First-principles data

DFT-r2SCAN predicts that NaC4N3 in P-1 has a hole band mass in a direction inclined at 2° to [100] of 4.1 m_0, a hole mass mh at 11 degrees from [011] of 9.1 m_0 and a hole mass mh at 6 degrees from [01−1] of 24 m_0.

DFT-r2SCAN predicts that monoclinic Zn11PdCa in C2/m, #12 has a mean atoms-in-molecules (AIM) basin volume for Ca of 13.6 Å^3, a mean atoms-in-molecules (AIM) basin volume for Pd of 18.9 Å^3 and a mean atoms-in-molecules (AIM) basin volume for Zn of 15.3 Å^3.